monoclinic C12H18N2O2 (space group P2_1/c); r2SCAN+rVV10; electrons per atom (filled shells, N 2p) 3.4; band centre from the valence band top (filled shells, N 2p) -4.96 eV
monoclinic Ag2CdSnSe4 (space group Pm); r2SCAN+rVV10; electrons per atom (filled shells, Sn 5p) 2.0; electrons per atom (filled shells, Se 4p) 4.8; band centre from the Fermi level (filled shells, Se 4p) -2.97 eV
Zr2O (space group Pnnm); r2SCAN meta-GGA; electrons per atom (filled shells, Zr 4d) 2.8; band centre from the Fermi level (filled shells, Zr 4d) -2.05 eV; electrons per atom (filled shells, O 2p) 4.8; band centre from the Fermi level (filled shells, O 2p) -6.96 eV
orthorhombic Ba7TiN6 (space group Pbcn); r2SCAN meta-GGA; electrons per atom (filled shells, Ba 5p) 5.9; band centre from the valence band top (filled shells, Ba 5p) -12.62 eV; electrons per atom (filled shells, Ti 3d) 2.5; band centre from the valence band top (filled shells, Ti 3d) -1.59 eV; electrons per atom (filled shells, N 2p) 4.6; band centre from the valence band top (filled shells, N 2p) -1.03 eV
orthorhombic V6Mn5Ge (space group Immm); r2SCAN meta-GGA; electrons per atom (filled shells, Ge 4p) 3.4; band centre from the Fermi level (filled shells, Ge 4p) -3.67 eV
tetragonal Ti2VRh (space group P4/mmm); r2SCAN meta-GGA; electrons per atom (filled shells, Ti 3d) 2.9; band centre from the Fermi level (filled shells, Ti 3d) -1.89 eV; electrons per atom (filled shells, V 3d) 3.9; band centre from the Fermi level (filled shells, V 3d) -1.50 eV; electrons per atom (filled shells, Rh 4d) 8.3; band centre from the Fermi level (filled shells, Rh 4d) -3.43 eV
tetragonal LiBaSF (space group P4/nmm); r2SCAN meta-GGA; electrons per atom (filled shells, Ba 5p) 5.9; band centre from the valence band top (filled shells, Ba 5p) -11.42 eV; electrons per atom (filled shells, S 3p) 5.4; band centre from the valence band top (filled shells, S 3p) -0.93 eV; electrons per atom (filled shells, F 2p) 5.8; band centre from the valence band top (filled shells, F 2p) -3.96 eV
rhombohedral La2Cu15Ag2 (space group R-3m); r2SCAN meta-GGA; electrons per atom (filled shells, La 5d) 2.4; band centre from the Fermi level (filled shells, La 5d) -2.88 eV; electrons per atom (filled shells, La 4f) 0.2; band centre from the Fermi level (filled shells, La 4f) -2.40 eV; electrons per atom (filled shells, Cu 3d) 9.8; band centre from the Fermi level (filled shells, Cu 3d) -3.11 eV